Simulation summary

Compound, Symmetry, Theory, Result
B5N2SbPAs, Cm, BEEF-vdW, unit cell volume (20 atoms) 215.5 Å³
SrPd2In2, Pnma, DFT-r2SCAN, conventional cell volume 466.8 Å³; number of atoms in the cell 20; volume per atom 23.34 Å³
Hf2TiGe2, P4/mbm, DFT-PBEsol, volume of the conventional unit cell 175.3 Å³; number of atoms in the cell 10; volume per atom 17.53 Å³
HfPtVS6, P-31c, r²SCAN+D3(BJ), cell volume V 357.0 Å³; number of atoms in the cell 18